calcium ferrite-type strontium indate, strontium interstitial (Srᵢ), in the growth that favours it most; r2SCAN with HSE06 band edges (remark: further charges may be stable); formation energy with Fermi level in mid gap: 4.27 eV